Computed values

| Formula | Symmetry | Method | ΔG_OH* [eV] | Oxygen evolution overpotential η [V] | Reaction Gibbs energy ΔG of the OH-to-O step [eV] | Distance of the descriptor ΔG(*O) − ΔG(*OH) from 1.6 eV [eV] |
|---|---|---|---|---|---|---|
| Fe7Ti5O18 | P1 | r2SCAN | -0.19 | 0.63 | 1.86 | 0.26 |